DFT results

According to DFT-r2SCAN, GaVHf [P4/nmm] has a d ln μ/d ln V of the magnetic moment μ of 5.07 and a bulk modulus B of 130 GPa.

At the DFT-PBEsol level, AgRb<sub>3</sub>I<sub>4</sub> [Cmmm] shows an electron effective mass m* of 0.32 m₀.

According to DFT-HSE06, CeAgCs<sub>2</sub>I<sub>6</sub> [Fm-3m] has a theoretical band gap of 3.8 eV.

According to rVV10, ordered CaGa<sub>0.5</sub>Al<sub>0.5</sub> [R3m] (remark: doubtful: differences from other cells or methods may come from unequal k-meshes, smearings or other settings) has a lowest ω<sub>opt</sub>(Γ) (< 0 if imaginary) of 81.34 1/cm.